Within HSE06, C on Al's site next to Mg on Al's site in α-Al2O3 in R-3c is found to have a metastable (2-/3-) defect level above the top of the valence band of 6.53 eV and a metastable (2-/3-) defect level below the bottom of the conduction band of 1.58 eV. A Cr atom occupying a Si site (Cr_Si) in melt-quenched amorphous Si₃₃.₃₃O₆₆.₆₇ (mean over sites) was studied in HSE06 (remark: this method failed its lab check; a learned potential made the glass; HSE06 spreads holes too much in silica), where its (+/0) defect level above the top of the valence band equals 1.47 eV, its (+/0) defect level below the bottom of the conduction band equals 6.03 eV, its (0/-) defect level above the top of the valence band equals 4.34 eV, its (0/-) defect level below the bottom of the conduction band equals 3.15 eV, its (-/2-) defect level above the top of the valence band equals 7.08 eV and its (-/2-) defect level below the bottom of the conduction band equals 0.41 eV. C₆H₁₄CuO₈ in No. 14 was studied in r2SCAN+rVV10, where its average volume of copper atoms by Bader partitioning equals 9.2 Å3, its average volume of hydrogen atoms by Bader partitioning equals 4.5 Å3, its average volume of carbon atoms by Bader partitioning equals 6.9 Å3 and its average volume of oxygen atoms by Bader partitioning equals 14.7 Å3. Within LDA, neutral N on the P site (N_P) in InB₄N₄P in No. 160 (40-atom cell, from the pure elements) (remark: doubtful: it includes the strain energy of another functional's geometry) is found to have a formation energy E_f of -1.5 eV.